DFT results

r2SCAN meta-GGA predicts that Rb3CuO2 in P21/c has a nearest neighbours (Cu–O) of 1.79 Å and a nearest neighbours (Rb–O) of 2.77 Å.